Calculated properties

chalcopyrite MgSnAs2 (I-42d), Al on Sn's site, in the growth that favours it most by r2SCAN+rVV10 with HSE06 band edges → formation energy (E$_{F}$ = E$_{g}$/2) 0.50 eV
titanite-type CaAlTaO$_{5}$, H interstitial defect, Δμ at the growth limit of lowest defect ΔH$_{f}$ by r2SCAN with HSE06 band edges → formation energy (E$_{F}$ = E$_{g}$/2) 0.37 eV